{"formula": "ScCu4Al", "sg": "F-43m", "xc": "HSE", "lowest zone-center optical phonon frequency (negative if imaginary) [cm⁻¹]": 88.25}
{"formula": "OsGa3", "sg": "P42/mnm", "case": "Os vacancy", "xc": "r2SCAN with HSE06 band edges", "transition level ε(2-/0) measured from the VBM [eV]": 0.68, "transition level ε(2-/0) measured down from the CBM [eV]": 0.46}
{"formula": "Al5LaNiPd", "sg": "Imm2", "xc": "r²SCAN", "ρλ figure of merit along the worst transport axis [×10⁻¹⁶ Ω m²]": 19.3}
{"formula": "MgMn2O4", "sg": "Cc", "xc": "r2SCAN+U", "Mn 3d orbital occupancy per atom": 4.9, "manganese 3d band centre (filled states only, valence band top at zero) [eV]": -3.99, "O 2p orbital occupancy per atom": 5.2, "oxygen 2p band centre (filled states only, valence band top at zero) [eV]": -4.03}
{"formula": "NO2YZr", "sg": "C2/m", "xc": "r²SCAN", "magnetic moment per atom [μB/atom]": 0.0}
{"formula": "Au7Mg3", "sg": "C2/m", "xc": "r²SCAN", "volume-specific absorption cross-section σ_abs/V of a small sphere in H₂O (400–700 nm) [μm²/μm³]": 23, "volume-specific absorption cross-section σ_abs/V of a small sphere in H₂O (700–1350 nm) [μm²/μm³]": 2.0}
{"formula": "Si2CN4", "sg": "Pc", "case": "V substituting for Si, 1 in 8", "xc": "PBEsol+DMFT", "largest persistent d-electron local moment in the paramagnet [μB]": 0.996, "largest equal-time local magnetic moment of any d shell [μB]": 1.652}
{"formula": "DyFO4S", "sg": "Pnma", "xc": "HSE", "remark": "4f levels left out", "calculated VBM–CBM gap [eV]": 8.2}
{"formula": "O12RuS4Zn15", "sg": "Cm", "xc": "r²SCAN", "cell volume per atom [A^3/atom]": 13}
{"formula": "Cl5CuTlV", "sg": "C2/c", "xc": "r2SCAN+U+rVV10", "magnetisation μ_0M [T]": 0.12}
{"formula": "C2CaO6Sr", "sg": "Pmc21", "xc": "r²SCAN", "√⟨u²⟩ per Cartesian component for Sr at 298 K [Å]": 0.087, "√⟨u²⟩ per Cartesian component for Ca at 298 K [Å]": 0.093, "√⟨u²⟩ per Cartesian component for C at 298 K [Å]": 0.087, "√⟨u²⟩ per Cartesian component for O at 298 K [Å]": 0.112}
{"formula": "Cr2Zn2Al7", "sg": "C2/m", "xc": "r²SCAN", "second-order elastic constant C46 [GPa]": 3.4}
{"formula": "Ca6Al7O16", "sg": "I-43d", "xc": "r²SCAN", "average phonon wavenumber [cm⁻¹]": 407, "Debye temperature θ_D from the average phonon frequency [K]": 782, "largest phonon band gap [cm⁻¹]": 158, "zero-point energy [meV per atom]": 75.8, "specific heat capacity at constant volume c_V (T = 298 K) [J/g·K]": 0.762}
{"formula": "andalusite (Al2O5Si)", "case": "holes", "xc": "r2SCAN + SOC", "thermopower at 300 K for a doping level of 1e+18 cm⁻³ [μV/K]": 684, "thermopower at 300 K for a doping level of 1e+19 cm⁻³ [μV/K]": 486, "thermopower at 300 K for a doping level of 1e+20 cm⁻³ [μV/K]": 292, "thermopower at 300 K for a doping level of 1e+21 cm⁻³ [μV/K]": 129}
{"formula": "BiO4Te", "sg": "C2", "case": "self-localized electron", "xc": "r²SCAN", "stabilisation energy of the self-trapped state [eV]": 0.64, "energy level below the conduction band minimum [eV]": 1.86, "lattice distortion energy [eV]": 1.22, "hopping barrier [eV]": 0.64}
{"formula": "Ga2NiS4", "sg": "P-3m1", "xc": "r2SCAN+rVV10", "basal-plane hole effective mass [m0]": 0.72}
{"formula": "LaNiSb2", "sg": "I4/mmm", "xc": "r²SCAN", "La 5d partial density of states at the Fermi level per eV per La atom": 0.56, "La 4f partial density of states at the Fermi level per eV per La atom": 0.13, "Ni 3d partial density of states at the Fermi level per eV per Ni atom": 0.92, "Sb 5s partial density of states at the Fermi level per eV per Sb atom": 0.031, "Sb 5p partial density of states at the Fermi level per eV per Sb atom": 0.44}
{"formula": "HfGa2-type Al2Ti(118) surface", "xc": "r²SCAN", "surface energy σ [J m⁻²]": 1.8}
{"formula": "K3NaSn2Zn2", "sg": "Pm", "xc": "r²SCAN", "effective mass of electrons [m0]": 0.64}
{"formula": "RbGd3F10", "sg": "P63mc", "xc": "HSE", "calculated smallest valence-to-conduction band separation at the same k-point [eV]": 9.20}
{"formula": "CoCr2V8", "sg": "C2/m", "xc": "r²SCAN", "wavelength of the reflectance dip [nm]": 450, "R at the reflectance dip [%]": 55}
{"formula": "AgInZn2", "sg": "Cm", "xc": "r²SCAN", "free-carrier plasma energy without interband screening [eV]": 8.51, "lowest principal unscreened plasma frequency [eV]": 6.74, "position of the lowest plasmon resonance [eV]": 10.56, "plasmonic FOM (−Re ε/Im ε) at 633 nm": 0.97, "absorptance averaged over the solar spectrum in the opaque limit [%]": 19, "T_lum (film thickness 10 nm) [%]": 16}
{"formula": "Cd2MgPd5", "sg": "I4/mmm", "xc": "LDA", "cell volume per atom [A^3/atom]": 15}
{"formula": "BrLa3Te4", "sg": "Pnma", "xc": "r2SCAN+rVV10", "shear modulus [GPa]": 29.5, "Young's modulus [GPa]": 75.4, "Poisson's coefficient ν": 0.28, "D_calc [g/cm³]": 6.46, "inverse volume compressibility [GPa]": 56.5, "universal anisotropy index (5G_V/G_R + K_V/K_R − 6)": 0.02}
{"formula": "BaMg3Si2", "sg": "C2/m", "xc": "r²SCAN", "Fermi-level density of states [per eV per atom]": 0.33}
{"formula": "C2ScSn2Zr3", "sg": "P3m1", "xc": "PBEsol + SOC", "λ_e-ph": 0.30, "percentage of the electron-phonon coupling constant λ from the three lowest branches [%]": 26, "SC transition temperature (Tc) [K]": 0.00, "anisotropic superconducting transition temperature [K]": 0.00, "renormalized Sommerfeld coefficient γ_0(1 + λ_ep) [mJ/(K² mol of formula units)]": 9.0, "DOS at E_F summed over both spin channels [per eV per atom]": 0.37}
{"formula": "Fe6Ge6Lu", "sg": "P6/mmm", "xc": "r²SCAN", "Lu 5d orbital occupancy per atom": 2.6, "band center ε_5d − E_F of occupied Lu states [eV]": -3.71, "Lu 4f orbital occupancy per atom": 14, "band center ε_4f − E_F of occupied Lu states [eV]": -4.97, "Fe 3d orbital occupancy per atom": 6.8, "band center ε_3d − E_F of occupied Fe states [eV]": -2.96}
{"formula": "cubic In2S4Zn", "xc": "r²SCAN", "dE_g/dT due to thermal expansion at 300 K [meV/K]": -0.19, "band gap shift due to zero-point lattice expansion [meV]": -35, "ΔE_g(300 K) from thermal expansion (incl. zero-point) [meV]": -72}
{"formula": "FeIn2O6Sc", "sg": "R3", "xc": "r2SCAN+U", "iron phonon band centre [cm⁻¹]": 245, "scandium phonon band centre [cm⁻¹]": 284, "indium phonon band centre [cm⁻¹]": 170, "oxygen phonon band centre [cm⁻¹]": 424}
{"formula": "tetragonal SrAu2O4(110) covered by hexagonal V2AlC(0001)", "xc": "r2SCAN+rVV10 with HSE06 band edges", "remark": "this method failed a lab check: a barrier's change between two metals on one substrate", "n-type Schottky barrier [eV]": 1.60, "p-type Schottky barrier [eV]": 1.53}
{"formula": "Ba3S2Se", "sg": "C2/c", "xc": "r2SCAN+rVV10", "electron density-of-states effective mass [m0]": 1.0, "N_C (300 K) [cm^-3]": 2.6e+19, "splitting between the lowest and second-lowest conduction bands [eV]": 0.53, "effective mass of a hole (m*_h) [m0]": 0.95, "effective hole mass for density of states calculations [m0]": 2.0, "effective valence band density of states (300 K) [cm^-3]": 7.2e+19}
{"formula": "CsBaNpBr6", "sg": "P-31c", "xc": "r2SCAN+U", "energy above the convex hull [meV per atom]": 57, "D_calc [g/cm³]": 3.85}